Within PET-OMat-S (machine-learned potential), BaCaTi2O6 (Fm-3m) is found to have a unit cell volume of 498.9 Å³ and a number of formula units Z of 4. In2TaAlB8 (P6/mmm) was studied in PBEsol, where its volume of the conventional unit cell (12 atoms) equals 131.6 Å³. RhScSi (Pnma) was studied in r2SCAN+rVV10, where its cell volume equals 189.5 Å³, its number of formula units Z equals 4 and its volume per atom equals 15.79 Å³. Within r2SCAN, Al2RhTi (P4mm) is found to have a unit cell volume (Z = 1) of 59.01 Å³. GaMg2Pt (F-43m) was studied in r2SCAN, where its unit cell volume equals 256.6 Å³, its number of formula units Z equals 4 and its volume per atom equals 16.04 Å³. lutetium niobate (P-4m2) was studied in LAK, where its unit-cell volume equals 69.93 Å³ and its number of formula units Z equals 1. lanthanum (I4/mmm) was studied in PBEsol, where its volume of the conventional unit cell (2 atoms) equals 67.68 Å³ and its volume per atom equals 33.84 Å³. Within r2SCAN, In7Ni8O24Sn (R3) is found to have a unit cell volume (hexagonal axes, Z = 3) of 1271 Å³ and a volume per atom of 10.59 Å³.